{"formula": "NaRuAs", "sg": "P21/c, monoclinic", "xc": "DFT-r2SCAN", "volume of the unit cell [Å³]": 223.8, "number of formula units Z": 4, "volume per atom [Å³]": 18.65}
{"formula": "Cu3CdPd12S7", "sg": "R3m, rhombohedral", "xc": "DFT-r2SCAN", "volume of the unit cell (hexagonal axes) [Å³]": 1082, "number of atoms in the cell": 69}
{"formula": "ordered In0.5Ga0.25Al0.25As", "sg": "Amm2, orthorhombic", "xc": "DFT-r2SCAN", "volume of the unit cell (16 atoms) [Å³]": 408.1}
{"formula": "SnGeN2", "sg": "Ima2", "xc": "PET-OMat-S (machine-learned potential)", "volume of the unit cell [Å³]": 230.0, "number of formula units Z": 4, "volume per atom [Å³]": 14.38}
{"formula": "Sr2BiSbS5", "sg": "Cmc21", "xc": "r2SCAN+rVV10", "volume of the unit cell [Å³]": 928.4, "number of atoms in the cell": 36}
{"formula": "Cr2Th3N6", "sg": "I4/mmm, tetragonal", "xc": "DFT-r2SCAN", "volume of the unit cell [Å³]": 289.3, "number of atoms in the cell": 22}
{"formula": "K3Cu3Sb2", "sg": "R-3m, rhombohedral", "xc": "DFT-HSE06", "volume of the unit cell (hexagonal axes) [Å³]": 699.8, "number of atoms in the cell": 24}
{"formula": "Cs2CuCl7", "sg": "I4/mmm", "xc": "r2SCAN+rVV10", "volume of the unit cell [Å³]": 568.8, "number of atoms in the cell": 20}
{"formula": "Al3PSb2", "sg": "P3m1", "xc": "DFT (LDA)", "volume of the unit cell (12 atoms) [Å³]": 305.1}
{"formula": "In5SnBi2SbTe", "sg": "P1, triclinic", "xc": "DFT-HSE06", "volume of the unit cell [Å³]": 369.9, "number of formula units Z": 1}
{"formula": "InB2N2P", "sg": "P3m1, trigonal", "xc": "DFT-PBE", "volume of the unit cell (Z = 1) [Å³]": 67.66}
{"formula": "Ag2BaS2", "sg": "P-3m1, trigonal", "xc": "DFT-PBE", "volume of the unit cell (Z = 1) [Å³]": 121.9, "volume per atom [Å³]": 24.38}
{"formula": "alpha-beryllium sulfate", "xc": "MS2", "volume of the unit cell (Z = 2) [Å³]": 139.3}
{"formula": "MgSiSb2", "sg": "R3m, rhombohedral", "xc": "MACE-MPA-0 (machine-learned potential)", "volume of the unit cell (hexagonal axes, 12 atoms) [Å³]": 381.3}
{"formula": "Ga8Ti8O27S", "sg": "P1, triclinic", "xc": "DFT-HSE06", "volume of the unit cell (Z = 1) [Å³]": 567.2}
{"formula": "Al2Si2S5O", "sg": "Cm, monoclinic", "xc": "Hartree-Fock", "volume of the unit cell (Z = 2) [Å³]": 363.1}
{"formula": "ordered CdS0.5Te0.5", "sg": "Pmn21, orthorhombic", "xc": "r2SCAN+D3(BJ)", "volume of the unit cell [Å³]": 235.1, "number of atoms in the cell": 8, "volume per atom [Å³]": 29.38}
{"formula": "Sc3Pt2Zn", "sg": "P4/mmm, tetragonal", "xc": "DFT-r2SCAN", "volume of the unit cell (Z = 1) [Å³]": 107.3}
{"formula": "CaBeI4", "sg": "Cmcm, orthorhombic", "xc": "r2SCAN+rVV10", "volume of the unit cell [Å³]": 879.4, "number of atoms in the cell": 24}
{"formula": "YAl4BN6", "sg": "P3m1, trigonal", "xc": "DFT-PBEsol", "volume of the unit cell (Z = 1) [Å³]": 129.3}
{"formula": "ordered GaP0.5As0.25Sb0.25", "sg": "P3m1, trigonal", "xc": "MACE-MPA-0 (machine-learned potential)", "volume of the unit cell (8 atoms) [Å³]": 189.8}
{"formula": "Sr3ZrTi2O9", "sg": "P-3m1", "xc": "rigid-ion Morse (force field)", "volume of the unit cell [Å³]": 191.9, "number of atoms in the cell": 15}
{"formula": "Mg2HgTe3", "sg": "Imm2", "xc": "r2SCAN+rVV10", "volume of the unit cell [Å³]": 405.7, "number of atoms in the cell": 12}
{"formula": "In2TiF6", "sg": "C2/m, monoclinic", "xc": "DFT-r2SCAN", "remark": "doubtful: it relaxed to a cell whose proportions differ from the given one's by over 8%", "volume of the unit cell (Z = 2) [Å³]": 324.1, "volume per atom [Å³]": 18.01}
{"formula": "Mn2PtGe", "sg": "P4/mmm", "xc": "DFT-HSE06", "volume of the unit cell (4 atoms) [Å³]": 62.59}
{"formula": "C12H26Cl4N2O2Pt", "sg": "P-1, triclinic", "xc": "r2SCAN+rVV10", "volume of the unit cell [Å³]": 478.5, "number of atoms in the cell": 47}
{"formula": "Li2CrFeO4", "sg": "I-4m2", "xc": "MACE-MPA-0 (machine-learned potential)", "volume of the unit cell (Z = 2) [Å³]": 149.2}
{"formula": "NbMoRuCo", "sg": "Pmmm, orthorhombic", "xc": "DFT-PBEsol", "volume of the unit cell [Å³]": 55.85, "number of atoms in the cell": 4}
{"formula": "Al3BP3Sb", "sg": "P3m1, trigonal", "xc": "MACE-MPA-0 (machine-learned potential)", "volume of the unit cell [Å³]": 162.3, "number of atoms in the cell": 8}
{"formula": "Bi2O2Se (bismuth oxyselenide)", "sg": "P-3, trigonal", "xc": "DFT-r2SCAN", "volume of the unit cell (Z = 3) [Å³]": 314.8}
{"formula": "Zr3InC", "sg": "Cmcm, orthorhombic", "xc": "DFT-r2SCAN", "volume of the unit cell [Å³]": 383.4, "number of atoms in the cell": 20}
{"formula": "Sc4GaB2N7", "sg": "Cm, monoclinic", "xc": "DFT-PBE", "volume of the unit cell [Å³]": 327.3, "number of atoms in the cell": 28}